DFT results

## antifluorite Li<sub>2</sub>O, substitutional sulfur on the oxygen site, in the growth that favours it most
r2SCAN with HSE06 band edges results
formation energy (E<sub>F</sub> = E<sub>g</sub>/2): 2.05 eV

## delafossite AgAlO<sub>2</sub> (space group R-3m), substitutional samarium on the silver site, in equilibrium with the phases into which the crystal would decompose
r2SCAN with HSE06 band edges results
remark: further charges may be stable
formation energy (E<sub>F</sub> = E<sub>g</sub>/2): 5.49 eV

## CdAs<sub>2</sub> (space group I4<sub>1</sub>22), substitutional tellurium on the arsenic site, in the growth that favours it most
r2SCAN+rVV10 with HSE06 band edges results
remark: further charges may be stable
formation energy (E<sub>F</sub> = E<sub>g</sub>/2): 0.68 eV

## antifluorite K2PtCl6 (space group Fm-3m), interstitial K, in equilibrium with the phases into which the crystal would decompose
r2SCAN+rVV10 with HSE06 band edges results
remark: further charges may be stable
formation energy (E<sub>F</sub> = E<sub>g</sub>/2): 1.36 eV

## Cs<sub>2</sub>O<sub>2</sub> (space group Immm), substitutional fluorine on the oxygen site, in the growth that favours it most
r2SCAN+rVV10 with HSE06 band edges results
remark: further charges may be stable
formation energy (E<sub>F</sub> = E<sub>g</sub>/2): 0.62 eV

## ZnGa<sub>2</sub>Se<sub>4</sub> (space group P-42m), substitutional silicon on the gallium site, in the growth that favours it most
r2SCAN with HSE06 band edges results
formation energy (E<sub>F</sub> = E<sub>g</sub>/2): 0.30 eV

## NaPO<sub>3</sub>NH<sub>3</sub> (space group P6<sub>3</sub>), oxygen vacancy, in equilibrium with the phases into which the crystal would decompose
r2SCAN with HSE06 band edges results
remark: further charges may be stable
formation energy (E<sub>F</sub> = E<sub>g</sub>/2): 1.49 eV

## K3ErSi3O8(OH)2 (space group Pnma), Mg on Er's site, in the growth that favours it most
r2SCAN with HSE06 band edges results
remark: further charges may be stable
formation energy (E<sub>F</sub> = E<sub>g</sub>/2): -0.05 eV

## thortveitite-type Y<sub>2</sub>Si<sub>2</sub>O<sub>7</sub>, substitutional chlorine on the oxygen site, site 2c at 0 0 0.5, in the growth that favours it most
r2SCAN with HSE06 band edges results
remark: further charges may be stable
formation energy (E<sub>F</sub> = E<sub>g</sub>/2): 1.13 eV

## CaLaAgTe3 (space group P21/m), F on Te's site, site 2e at 0.58 0.25 0.34, in the growth that favours it most
r2SCAN+rVV10 with HSE06 band edges results
formation energy (E<sub>F</sub> = E<sub>g</sub>/2): 1.81 eV

## WMoSe<sub>4</sub> (space group P-6m2), tungsten vacancy, in the growth that favours it most
r2SCAN+rVV10 with HSE06 band edges results
formation energy (E<sub>F</sub> = E<sub>g</sub>/2): 3.25 eV

## Bi<sub>3</sub>ScO<sub>6</sub> (space group R-3), oxygen vacancy, site 18f at 0.05 0.2 0.39, in the growth that favours it most
r2SCAN with HSE06 band edges results
remark: further charges may be stable
formation energy (E<sub>F</sub> = E<sub>g</sub>/2): 0.99 eV

## SrS<sub>2</sub> (space group I4/mcm), substitutional arsenic on the sulfur site, in the growth that favours it most
r2SCAN with HSE06 band edges results
formation energy (E<sub>F</sub> = E<sub>g</sub>/2): 1.98 eV

## BeCdSn<sub>2</sub>As<sub>4</sub> (space group I-4), substitutional lithium on the beryllium site, in the growth that favours it most
r2SCAN+rVV10 with HSE06 band edges results
formation energy (E<sub>F</sub> = E<sub>g</sub>/2): 0.32 eV

## MgZnTe<sub>2</sub> (space group I-42d), native magnesium interstitial, in the growth that favours it most
r2SCAN+rVV10 with HSE06 band edges results
formation energy (E<sub>F</sub> = E<sub>g</sub>/2): 1.98 eV

## olivine-type Mg<sub>2</sub>GeSe<sub>4</sub>, antisite germanium on the magnesium sublattice, site 4a at 0 0 0, in the growth that favours it most
r2SCAN with HSE06 band edges results
remark: further charges may be stable
formation energy (E<sub>F</sub> = E<sub>g</sub>/2): 0.47 eV